Calculated properties

Compound & Symmetry & Method & Elastic constant C44 [GPa] & Poisson's ratio (Hill average) & Longitudinal speed of sound in a polycrystal [km/s] & Transverse speed of sound in a polycrystal [km/s] & Elastic Debye temperature [K] \\
\hline
Eu$_{2}$HgSeTe$_{2}$ & #139 & SevenNet-l3i5 (machine-learned potential) & 9.36 & 0.307 & 2.747 & 1.449 & 150.4 \\
LaIr$_{2}$GeSi & #107 & PET-OMat-S (machine-learned potential) & 88.43 & 0.237 & 4.677 & 2.746 & 343.5 \\
Ta$_{5}$Cr & #164 & MACE-MPA-0 (machine-learned potential) & 57.74 & 0.391 & 4.197 & 1.777 & 232.6 \\
Ti$_{4}$CN$_{3}$ & #139 & PET-OMat-S (machine-learned potential) & 165.8 & 0.225 & 9.760 & 5.813 & 896.4 \\